- Ni<sub>4</sub>MnLa<sub>2</sub>Ge<sub>3</sub> [P-4m2, No. 115]: DFT (r2SCAN) 5d orbital population per La atom (occupied states) 2.3, mean energy of the filled lanthanum 5d states measured from the Fermi level -2.67 eV, 4f orbital population per La atom (occupied states) 0.2, mean energy of the filled lanthanum 4f states measured from the Fermi level -1.87 eV, 3d orbital population per Mn atom (occupied states) 5.5, mean energy of the filled manganese 3d states measured from the Fermi level -3.16 eV
- CrK<sub>3</sub>BrF<sub>6</sub> [Pbam, No. 55]: r2SCAN+U distance to the convex hull 91 meV/atom, mass density 2.92 g cm⁻³
- LiOH(001)/BiOCl(001): r2SCAN+rVV10 with HSE06 band edges valence band discontinuity ΔE<sub>v</sub> (positive if higher in LiOH) 2.16 eV, conduction band discontinuity ΔE<sub>c</sub> (positive if higher in LiOH) 4.99 eV
- InSbSe [Cm, No. 8], Vac<sub>Se</sub> center, site 2a: 0.89 0 0.22: DD-RSH-CAM (remark: further charges may be stable) charge-state transition level (2+/0) referenced to the VBM 0.07 eV, charge-state transition level (2+/0) under the CBM 1.70 eV, charge-state transition level (0/1-) referenced to the VBM 1.70 eV, charge-state transition level (0/1-) under the CBM 0.07 eV
- Ba2FeO4 [P21/c]: r2SCAN+U B<sub>0</sub> 66 GPa
- MnRb<sub>2</sub>SiTe<sub>4</sub> [I-42m, No. 121]: r2SCAN+rVV10 4p orbital population per Rb atom (occupied states) 6.0, Rb 4p-band center vs. VBM (occupied states) -11.17 eV, 3d orbital population per Mn atom (occupied states) 5.4, Mn 3d-band center vs. VBM (occupied states) -2.85 eV, 3p orbital population per Si atom (occupied states) 2.5, 5s orbital population per Te atom (occupied states) 1.8
- AlInSb<sub>2</sub> [P-4m2, No. 115], Sn<sub>In</sub> center: hybrid DFT (HSE06) (remark: further charges may be stable) charge-state transition level (1+/0) referenced to the VBM 1.25 eV, charge-state transition level (1+/0) under the CBM 0.01 eV
- NaBTiO<sub>4</sub> [I-4, No. 82]: HSE06+BSE E<sub>B</sub> of the lowest-lying direct exciton 2.121 eV, first bright exciton energy E<sub>X</sub> 4.224 eV, BSE refractive index at 589 nm 1.819
- TbZn(110)/InGaP<sub>2</sub>(100) [zincblende (110)]: r2SCAN+rVV10 (remark: this method failed a lab check: work of separation) work of interfacial separation 2.01 J/m²
- BeHgSe<sub>2</sub> [Pna2<sub>1</sub>, No. 33], N<sub>Se</sub> center, site 4a: 0.05 0.6 0.67: r2SCAN with HSE06 band edges charge-state transition level (1+/1-) referenced to the VBM 0.24 eV, charge-state transition level (1+/1-) under the CBM 1.68 eV
- HoAs(100)/CaS(100) interface: r2SCAN+rVV10 with HSE06 band edges (remark: this method failed a lab check: a barrier's change between two metals on one substrate; 4f levels left out) n-type Schottky barrier 1.03 eV, p-type Schottky barrier 2.36 eV
- amorphous Al54Si46 oxide: r2SCAN+rVV10 (remark: a learned potential made the glass) ρ 2.673 g cm⁻³, Young's modulus E 95.444 GPa, cation coordination number (mean) 4.203, bond length (mean) 1.722 Å, ΔE<sub>f</sub> -3.049 eV atom⁻¹
- HgCu<sub>2</sub>GeTe<sub>2</sub>SSe [Cm, No. 8], under uniaxial strain of -2.4% in the [001] direction: DFT (r2SCAN) cell parameter a 8.404 Å, length of lattice vector b 8.504 Å, c-axis length 6.863 Å, mass density 6.417 g cm⁻³, average nearest-neighbor distance 2.417 Å, distance from germanium to the closest atom in its first coordination shell 2.281 Å
- KSb5S8 [Pc], on the r2SCAN+rVV10 structure: r2SCANh computed direct band gap 2.28 eV; vs expt.: optical gap 1.82 eV (crystalline)
- SrCaGe2N4 [I-4]: DFT (r2SCAN) (remark: has imaginary modes) phonon ω<sub>min</sub> (imaginary modes negative) -32 1/cm, max. phonon frequency 809 1/cm, highest zone-centre LO frequency 809 1/cm
- NiMg<sub>2</sub>O<sub>3</sub> [Immm, No. 71]: r2SCAN+U B<sub>0</sub> 180 GPa
- Mg3Fe3(AsO4)4 [P21/c]: r2SCAN+U distance to the convex hull 51 meV/atom, mass density 4.08 g cm⁻³
- La<sub>8</sub>As<sub>3</sub>P<sub>4</sub> [C2/m, No. 12]: r2SCAN+rVV10 magnetic moment 0.09 μB per atom
- tau-AlMn: DFT (r2SCAN) shear modulus G 82.7 GPa, elastic modulus 193 GPa, ν 0.17, mass density 4.90 g cm⁻³, bulk modulus of elasticity 94.6 GPa, universal anisotropic index 1.3; vs expt.: AlMn (τ (L1_0), P4/mmm): density 5.2 g/cm³
- Ni<sub>9</sub>La<sub>3</sub>Si<sub>2</sub> [Immm, No. 71]: DFT (r2SCAN) zz component of the Si electric-field-gradient tensor in its principal axis system 4.31 ×10²¹ V/m², asymmetry parameter η of the Si EFG tensor 0.00
- CoSb2-type RhP<sub>2</sub>, O<sub>P</sub> center, Wyckoff position 4e at (0.34, 0.62, 0.13): r2SCAN with HSE06 band edges (remark: further charges may be stable) free-to-bound emission linewidth at room temperature (hole capture in charge state 0) 0.18 eV
- In<sub>2</sub>Sr<sub>3</sub>As<sub>4</sub> [C2/c, No. 15], T/K = 600: r2SCAN+rVV10 lattice thermal conductivity along the a axis within a single 100 nm grain 0.56 W/m·K, grain-interior phonon thermal conductivity parallel to b at 100 nm grain size 0.63 W/m·K, intragranular κ<sub>lat</sub> along the c axis (grain size 100 nm) 0.47 W/m·K
- MgCd2S3 [Immm]: DFT (r2SCAN) E<sub>f</sub> -1.02 eV atom⁻¹
- rhombohedral S [R-3, No. 148], +0.75% biaxial strain parallel to (0001): rev-vdW-DF2 electron effective mass 0.77 m0